Compound  Space group  Case  Functional  Remark  Result
PdPt2B2  Cc  -  r²SCAN  -  states at the Fermi level per eV per atom of its element (Pd 4d) 0.098; states at the Fermi level per eV per atom of its element (Pt 5d) 0.099; states at the Fermi level per eV per atom of its element (B 2p) 0.10
Sr2MnGaS5  P1  -  r²SCAN  -  mean Bader basin volume (Sr) 18.5 Å³; mean Bader basin volume (Mn) 10.9 Å³; mean Bader basin volume (Ga) 12.3 Å³; mean Bader basin volume (S) 28.4 Å³
AgInTeS4  Imma  -  HSE06 + spin-orbit coupling  -  undoped carriers of each sign (600 K) 2.2e+15 per cm³; undoped carriers of each sign (900 K) 1.7e+17 per cm³
Ag2GaBO4  I-4  gallium-on-silver antisite defect (Ga_Ag), Wyckoff position 2a (0, 0, 0)  HSE  further charges may be stable  transition level above valence band (+2/+1) 1.93 eV; transition level below conduction band (+2/+1) 0.14 eV; transition level below conduction band (+1/0) 0.04 eV
Al4As2O9  Pbam  mobile holes (h⁺)  r2SCAN + spin-orbit coupling  -  Seebeck coefficient at 300 K (doping 1e+18 per cm³) 739 μV/K; Seebeck coefficient at 300 K (doping 1e+19 per cm³) 540 μV/K; Seebeck coefficient at 300 K (doping 1e+20 per cm³) 343 μV/K; Seebeck coefficient at 300 K (doping 1e+21 per cm³) 155 μV/K
ordered In1.5Al0.5O3  R-3  cobalt incorporated on the indium sublattice (Co_In)  r2SCAN with HSE06 band edges  further charges may be stable  zero phonon line (hole capture at charge -1) 2.42 eV; relaxation energy (hole capture at charge -1) 0.81 eV; mean phonon energy (hole capture at charge -1) 59 meV; lower bound on the Huang Rhys factor (hole capture at charge -1) 13.7; classical barrier to nonradiative capture (hole capture at charge -1) 0.80 eV; emission peak if radiative (hole capture at charge -1) 1.61 eV
VPd2Au  R-3m  -  SCAN  doubtful: it includes the strain energy of another functional's geometry  energy of formation -0.19 eV per atom
CsRbSiOSeS  C2/m  -  r2SCAN+rVV10  -  energy of formation -1.72 eV per atom
non-crystalline silicon yttrium boron oxynitride (Y/(Si+Y+B) = 0.35, B/(Si+Y+B) = 0.2, N/(N+O) = 0.2)  -  -  r2SCAN+rVV10  a learned potential made the glass  longitudinal speed of sound 5.82 km/s; transverse speed of sound 3.08 km/s
CaLaCo4Si2  P-6m2  -  r²SCAN  -  shear modulus 38.4 GPa; Young's modulus 101 GPa; Poisson ratio 0.32; density 5.34 g/cm³; hydrostatic bulk modulus 86.4 GPa; universal anisotropy index 4.5
La2AtBr5  Pm  -  r2SCAN+rVV10 shifted to the HSE06 gap  -  refractive index at 589 nm (at 3° from a) 2.14; refractive index at 589 nm (nearly perpendicular to the ab plane) 2.20; refractive index at 589 nm (along b) 2.22
coulsonite (FeV2O4)  -  -  PBE+U  in the listed cell's axes, as a mean over any domains of the calculated Fddd structure  elastic constant C11 219 GPa; elastic constant C12 135 GPa; elastic constant C13 135 GPa; elastic constant C33 219 GPa; elastic constant C44 73.0 GPa; elastic constant C66 73.0 GPa
MnPt5Ag2  I4/mmm  -  r2SCAN + spin-orbit coupling  -  magnetic anisotropy constant 5.01 MJ/m³; magnetic anisotropy energy 3.9 meV per magnetic atom; magnetic anisotropy field 25 T; magnetic hardness parameter 5.03; bound on the energy product 50 kJ/m³; spin magnetisation 0.50 T
ZnGaAl2  P63/mmc  -  r²SCAN  -  states at the Fermi level per eV per atom of its element (Zn 3d) 0.012; states at the Fermi level per eV per atom of its element (Ga 4s) 0.15; states at the Fermi level per eV per atom of its element (Ga 4p) 0.22; states at the Fermi level per eV per atom of its element (Al 3p) 0.23
Zn2In3Ga4  C2/m  -  r²SCAN  -  electrons per atom (filled shells, Zn 3d) 9.9; band centre from the Fermi level (filled shells, Zn 3d) -7.75 eV; electrons per atom (filled shells, In 5s) 1.3; band centre from the Fermi level (filled shells, In 5s) -4.60 eV; electrons per atom (filled shells, In 5p) 1.8; band centre from the Fermi level (filled shells, In 5p) -3.90 eV
RbTl4F12  Im-3m  -  r²SCAN  -  nearest neighbours (Tl–F) 2.20 Å; nearest neighbours (Rb–F) 2.98 Å
LiRhGa2  Fm-3m  -  r²SCAN  -  wavelength (dip in reflectance) 570 nm; reflectance (dip in reflectance) 36 %
Ti3O3N2  Cm  -  r2SCAN shifted to the HSE06 gap  -  onset of direct absorption at 1 per μm 2.97 eV; calculated onset above band gap 0.13 eV; onset of direct absorption at 10 per μm 3.08 eV; direct absorption at 589 nm 0.00 per μm; efficiency of an ideal solar cell 0.5 μm thick by direct absorption 4.7 %
Ag2SbTe  Amm2  -  r²SCAN  -  plasma frequency 5.61 eV; rms Fermi velocity 8.98 ×10⁵ m/s; resistivity times mean free path 15.6 ×10⁻¹⁶ Ω m²; lowest plasma frequency 3.01 eV; highest plasma frequency 8.20 eV; resistivity times mean free path along best axis 8.62 ×10⁻¹⁶ Ω m²
Ca2AgAu3Si2S8  P2  -  HSE  -  calculated band gap 1.86 eV
Pb3UO6  C2/c  -  r²SCAN  -  bulk modulus 43 GPa
Rb2MgSnSe4  I-4  -  r²SCAN  -  volume 33.5 Å³ per atom
InAl2Sb3  Cc  -  r2SCAN+rVV10  -  electrons per atom (filled shells, In 5s) 1.1; band centre from the valence band top (filled shells, In 5s) -5.80 eV; electrons per atom (filled shells, In 5p) 1.9; electrons per atom (filled shells, Al 3p) 1.9; electrons per atom (filled shells, Sb 5s) 1.4; band centre from the valence band top (filled shells, Sb 5s) -9.41 eV
K2BaCeO4  P2/m  -  r²SCAN  -  nearest neighbours (Ce–O) 2.18 Å; nearest neighbours (Ba–O) 2.64 Å; nearest neighbours (K–O) 2.74 Å